First-principles data

r2SCAN meta-GGA predicts that trigonal NdMg2P2 (space group No. 164) has a unit cell volume (5 atoms) of 108.0 Å³.

r2SCAN+rVV10 predicts that rhombohedral MgIn2Se4 (space group No. 166) has a cell volume (hexagonal axes) of 569.9 Å³, a number of formula units Z of 3 and a volume per atom of 27.14 Å³.

PET-OMAD-S (machine-learned potential) gives monoclinic Ti3V2N4 (space group No. 12) a unit-cell volume (18 atoms) of 176.7 Å³.

DFT (PBEsol) gives tetragonal Mg4RhCu3 (space group No. 123) a conventional cell volume of 119.3 Å³ and a number of atoms in the cell of 8.

r2SCANh gives triclinic Bi3CuGe6O18 (space group No. 1) a conventional cell volume (Z = 1) of 410.2 Å³.

r2SCAN+U gives rhombohedral Ba2CoFeO6 (space group No. 166) a volume of the conventional unit cell (hexagonal axes, 60 atoms) of 765.0 Å³ and a volume per atom of 12.75 Å³.

DFT (PBEsol) predicts that hexagonal Si4C3Ge (space group No. 186) has a unit-cell volume of 200.9 Å³ and a number of atoms in the cell of 16.

PBE+D3(BJ) gives GaB5N5P (space group P3m1) a unit-cell volume of 111.3 Å³ and a number of formula units Z of 1.